Calculated properties

PbHfSe3 (Pm-3m, no. 221) was studied in SevenNet-0 (machine-learned potential), where its unit cell volume equals 139.6 Å³, its number of formula units Z equals 1 and its volume per atom equals 27.92 Å³. Within r2SCAN+rVV10, Ba2Nb2O7 (Cmc21, no. 36) is found to have a unit cell volume (Z = 4) of 642.0 Å³ and a volume per atom of 14.59 Å³.